Computed values

compound, space group, theory, theoretical band gap E_g [eV]
monoclinic HgSb₂S₂Cl₂, C2/m, HSE, 1.5